Calculated properties

HSE06+D3 predicts that hcp Cd has a unit cell volume of 40.92 Å³, a number of atoms in the cell of 2 and a volume per atom of 20.46 Å³.